Simulation summary

compound, symmetry, method, volume of the unit cell (Z = 1) [Å³]
CSiTi₂, No. 123, r²SCAN, 53.15